DFT results

DFT (r2SCAN) gives Rh2ZrSi (space group Pnma) an a* − b* of -0.4.

r2SCAN+rVV10 gives the lanthanum telluride La2Te (space group I4/mmm, No. 139) an a* − b* of -22.2.